N12-SX gives In2Al4P5Sb in P3m1 (+0.5% biaxial strain in the (10-10) plane) a calculated bandgap of 1.0 eV.

HSE06 predicts that CsAmSe<sub>2</sub> in R-3m, #166 has a calculated bandgap of 1.0 eV.

HSE06 gives La<sub>3</sub>ScTe<sub>6</sub> in Pnnm, #58 a calculated bandgap of 0.3 eV.

r2SCAN gives La<sub>2</sub>PdSiO<sub>6</sub> in P1, #1 a calculated bandgap of 1.5 eV.

HSE06 gives Ag<sub>2</sub>CdGeSe<sub>4</sub> in P-42m, #111 a calculated bandgap of 0.7 eV.

PBEsol predicts that Fe3C in R-3c has a calculated bandgap of 0.0 eV. Measurements on Fe3C (Pnma) find a band gap of 0 eV (a metal, no gap).

HSE06 predicts that Ga<sub>3</sub>AlN<sub>2</sub>P<sub>2</sub> in Amm2, #38 has a calculated bandgap of 0.4 eV.

SG4 predicts that Co<sub>4</sub>NiAl<sub>5</sub> (110) in P4/mmm, #123 (film 4.0 angstroms in thickness) has a calculated bandgap of 0.0 eV.

WC predicts that Nb<sub>5</sub>Mo<sub>3</sub> in P4/mmm, #123 (at a pressure of 6 GPa) has a calculated bandgap of 0.0 eV.

HSE06 predicts that AgZnGaTe3 in Cm has a calculated bandgap of 1.0 eV.

HSE06 predicts that Na<sub>4</sub>Ce<sub>3</sub>YS<sub>8</sub> in R-3m, #166 has a calculated bandgap of 2.8 eV.

r2SCAN predicts that MgZn5O6 in C222 (+0.8% biaxial strain in the (010) plane) has a calculated bandgap of 1.5 eV.

r2SCAN predicts that ZrNiPt<sub>2</sub> in I4/mmm, #139 has a calculated bandgap of 0.0 eV.

r2SCAN predicts that Zr<sub>2</sub>AlSb<sub>3</sub> in P-4m2, #115 has a calculated bandgap of 0.0 eV.

r2SCAN predicts that Ta<sub>4</sub>FeSi in P4/mcc, #124 has a calculated bandgap of 0.0 eV.

HSE06 predicts that Ba2InTcO6 in Fm-3m has a calculated bandgap of 1.1 eV.

HSE06 predicts that Cu(O<sub>2</sub>)F in Pmn2<sub>1</sub>, #31 has a calculated bandgap of 0.6 eV.

HISS predicts that BiSe2S3F in P1 has a calculated bandgap of 0.4 eV.

HSE06 predicts that FeCo<sub>2</sub>Pt in I-4m2, #119 has a calculated bandgap of 0.0 eV.

HSE06 gives BaPdCuGa in R3m, #160 (ε<sub>biax</sub> = +3% in the (0001) plane, all other strains zero) a calculated bandgap of 0.0 eV.

HSE06 predicts that SrCaMnS<sub>3</sub> in Pnma, #62 has a calculated bandgap of 2.9 eV.

HSE06 gives HfZr2Al in I4/mmm a calculated bandgap of 0.0 eV.

GW (G₀W₀@r²SCAN) predicts that In2HfS3 in P21/m (start: r²SCAN) has a calculated bandgap of 0.7 eV.

BLYP predicts that LiScIrSb (110) in F-43m, #216 (film 11.3 angstroms in thickness) has a calculated bandgap of 0.0 eV.

ωB97X predicts that ZrS2I2 in P-1 (+1% biaxial strain in the (001) plane) has a calculated bandgap of 6.8 eV.

HSE06 predicts that Ti<sub>2</sub>N<sub>2</sub>Se in P6<sub>3</sub>/mmc, #194 (in the Hf<sub>2</sub>N<sub>2</sub>Se lattice) has a calculated bandgap of 0.0 eV.

HSE06 predicts that CeHf<sub>3</sub>O<sub>8</sub> in P-1, #2 has a calculated bandgap of 4.1 eV.

r²SCAN+D3(BJ)-ATM gives In<sub>2</sub>Al<sub>2</sub>PAs<sub>3</sub> in R3m, #160 (+2.25% shear, axes [1-100] and [11-20]) a calculated bandgap of 1.2 eV.

HSE06 predicts that Ba2MgAu in Amm2 has a calculated bandgap of 0.0 eV.

DD-RSH-CAM with spin-orbit coupling predicts that zircon-type ScAsO<sub>4</sub> in I4<sub>1</sub>/amd, #141 has a calculated bandgap of 7.7 eV.

HSE06 predicts that M-type LuTaO4 in C2/c has a calculated bandgap of 5.8 eV.

HSEsol predicts that MgAl<sub>2</sub>Se<sub>4</sub> in R-3m, #166 has a calculated bandgap of 2.0 eV.